First-principles data

According to r²SCAN, TlCoPaS$_{3}$ (Cmcm) has an E_above_hull of 1 meV atom⁻¹, an E$_{coh}$ per atom of 4.87 eV/atom, a D(E$_{F}$) of 0.24 per eV per atom, a Sommerfeld constant without mass enhancement of 3.42 mJ/(mol K²), a mass density of 6.98 g/cm3 and an energy of formation including the spin-orbit interaction of -1.170 eV/atom.
According to r²SCAN, Ca$_{2}$MgPt$_{2}$In$_{3}$ (Cm) has an E_above_hull of 3 meV atom⁻¹, an E$_{coh}$ per atom of 3.86 eV/atom, a D(E$_{F}$) of 0.44 per eV per atom, a Sommerfeld constant without mass enhancement of 8.32 mJ/(mol K²), a mass density of 7.71 g/cm3 and an energy of formation including the spin-orbit interaction of -0.793 eV/atom.
At the r²SCAN level, LiHfAl$_{6}$ (P4/mmm) shows an E_above_hull of 13 meV atom⁻¹, an E$_{coh}$ per atom of 3.94 eV/atom, a D(E$_{F}$) of 0.33 per eV per atom, a Sommerfeld constant without mass enhancement of 6.24 mJ/(mol K²), a mass density of 4.40 g/cm3 and an energy of formation including the spin-orbit interaction of -0.254 eV/atom.
According to r²SCAN, BaZn$_{2}$In$_{2}$ (P4/nmm) has an E_above_hull of 49 meV atom⁻¹, an E$_{coh}$ per atom of 2.35 eV/atom, a D(E$_{F}$) of 0.41 per eV per atom, a Sommerfeld constant without mass enhancement of 4.85 mJ/(mol K²) and a mass density of 6.48 g/cm3.
According to r²SCAN, ScRuPtIn (F-43m) has an E_above_hull of 17 meV atom⁻¹, an E$_{coh}$ per atom of 5.35 eV/atom, a D(E$_{F}$) of 0.14 per eV per atom, a Sommerfeld constant without mass enhancement of 1.32 mJ/(mol K²), a mass density of 11.33 g/cm3 and an energy of formation including the spin-orbit interaction of -0.740 eV/atom.
According to r²SCAN, Hf$_{2}$TaAl (P4/mmm) has an E_above_hull of 85 meV atom⁻¹, an E$_{coh}$ per atom of 6.25 eV/atom, a D(E$_{F}$) of 0.90 per eV per atom, a Sommerfeld constant without mass enhancement of 8.48 mJ/(mol K²), a mass density of 12.05 g/cm3 and an energy of formation including the spin-orbit interaction of -0.179 eV/atom.
According to r²SCAN, Nd$_{5}$Co$_{21}$B$_{4}$ (P6/mmm) has an E_above_hull of 70 meV atom⁻¹, a D(E$_{F}$) of 0.75 per eV per atom, a Sommerfeld constant without mass enhancement of 52.8 mJ/(mol K²), a mass density of 8.49 g/cm3 and a M$_{tot}$ (excl. 4f) of 25.50 μB per formula unit.
According to r²SCAN, MgFeCoP$_{2}$ (I-4m2) has an E_above_hull of 59 meV atom⁻¹, an E$_{coh}$ per atom of 4.09 eV/atom, a D(E$_{F}$) of 0.30 per eV per atom, a Sommerfeld constant without mass enhancement of 3.50 mJ/(mol K²) and a mass density of 5.32 g/cm3.
According to r²SCAN, ZrRhPd (Cm) has an E_above_hull of 51 meV atom⁻¹, an E$_{coh}$ per atom of 5.89 eV/atom, a D(E$_{F}$) of 0.42 per eV per atom, a Sommerfeld constant without mass enhancement of 2.97 mJ/(mol K²) and a mass density of 10.1 g/cm3.
At the r²SCAN level, TiPd$_{2}$Au$_{6}$ (C2/m) shows an E_above_hull of 9 meV atom⁻¹, an E$_{coh}$ per atom of 3.97 eV/atom, a D(E$_{F}$) of 0.42 per eV per atom, a Sommerfeld constant without mass enhancement of 9.00 mJ/(mol K²), a mass density of 15.98 g/cm3 and an energy of formation including the spin-orbit interaction of -0.268 eV/atom.
According to r²SCAN, Mg$_{3}$PtCu$_{2}$ (P-3m1) has an E_above_hull of 61 meV atom⁻¹, an E$_{coh}$ per atom of 3.47 eV/atom, a D(E$_{F}$) of 0.31 per eV per atom, a Sommerfeld constant without mass enhancement of 4.38 mJ/(mol K²), a mass density of 7.15 g/cm3 and an energy of formation including the spin-orbit interaction of -0.358 eV/atom.
At the r²SCAN level, ScIr$_{2}$Si$_{2}$ (I4/mmm) shows an E_above_hull of 0.0 meV atom⁻¹, an E$_{coh}$ per atom of 6.58 eV/atom, a D(E$_{F}$) of 0.38 per eV per atom, a Sommerfeld constant without mass enhancement of 4.45 mJ/(mol K²), a mass density of 10.33 g/cm3 and an energy of formation including the spin-orbit interaction of -1.037 eV/atom.